Within r2SCAN meta-GGA, monoclinic Pd$_6$SnB$_2$ in C2/m is found to have a Re ε$_r$ at 633 nm wavelength of -2.9 and an imaginary part of the dielectric constant at a wavelength of 633 nm of 13.
Within r2SCAN meta-GGA, SrNiZn2Ga in Imm2 is found to have a Re ε$_r$ at 633 nm wavelength of -6.7 and an imaginary part of the dielectric constant at a wavelength of 633 nm of 16.